Within PET-OMAD-S (machine-learned potential), CaHI (P6$_3$/mmc) is found to have a unit-cell volume of 128.7 Å³ and a number of formula units Z of 2.
AgCl$_6$InRb$_2$ double perovskite was studied in PBEsol, where its unit cell volume equals 1092 Å³ and its number of atoms in the cell equals 40.
Within r2SCAN, CFe$_2$LaSi$_2$Y (Cm) is found to have a unit cell volume of 231.6 Å³ and a number of atoms in the cell of 14.
CdMg$_2$O$_4$Zn (Amm2) was studied in r²SCAN+rVV10, where its cell volume V equals 204.1 Å³, its number of formula units Z equals 2 and its volume per atom equals 12.76 Å³.
Ba (Im-3m) was studied in r²SCAN, at 300 K with vibrations, where its volume of the conventional unit cell (2 atoms) equals 132.4 Å³.
CaCoF$_6$ (R$\bar{3}$m) was studied in PET-OMat-S (machine-learned potential), where its volume of the unit cell (hexagonal axes) equals 285.0 Å³ and its number of atoms in the cell equals 24.
Within PBEsol, BaCd (Pm$\bar{3}$m) is found to have a unit cell volume (2 atoms) of 71.49 Å³.
Within r2SCAN, In$_2$Mg$_5$Sn (Immm) is found to have a cell volume (16 atoms) of 360.6 Å³ and a volume per atom of 22.54 Å³.
Within r²SCAN+rVV10, Rh$_7$Si$_6$Te$_8$ (P2$_1$/c) is found to have a volume of the conventional unit cell (42 atoms) of 813.5 Å³ and a volume per atom of 19.37 Å³.
Within HSE06, BaSrAu4 (C2/m) is found to have a unit cell volume (12 atoms) of 328.7 Å³.
Within MACE-MPA-0 (machine-learned potential), ZnIn2GeO6 (P-6m2) is found to have a unit cell volume of 125.0 Å³, a number of atoms in the cell of 10 and a volume per atom of 12.50 Å³.
Al$_3$Pt$_4$Ti (P4/mmm) was studied in r2SCAN, where its unit cell volume (Z = 1) equals 117.8 Å³ and its volume per atom equals 14.73 Å³.
Within r²SCANh, Ti4Al3C6 (P63/mmc) is found to have a volume of the conventional unit cell (26 atoms) of 272.7 Å³.
CrO$_2$Pt (C2/m) was studied in PBEsol, where its volume of the unit cell (8 atoms) equals 85.82 Å³.
Si2CGe (P-4m2) was studied in r2SCAN, where its volume of the unit cell equals 60.30 Å³ and its number of formula units Z equals 1.
Al$_2$NiV (P4/mmm) was studied in r2SCAN, where its cell volume equals 53.04 Å³ and its number of atoms in the cell equals 4.